DFT results

We ran HSE on BiLaS (I4/mmm, #139) and found that its calculated band gap is 0.00 eV.
When Al$_{6}$PdSi$_{2}$ (P$\bar{6}$2m, #189) is calculated with r²SCAN, the calculated band gap is 0.00 eV.
When Li2HgGeS2Se2 (Fmm2) (+2% biaxial strain in the (001) plane) is calculated with evGW0@r2SCAN, the calculated band gap is 2.55 eV.
We ran HSE on FeO$_{6}$Ta$_{2}$ (C2/m, #12) and found that its calculated band gap is 3.46 eV.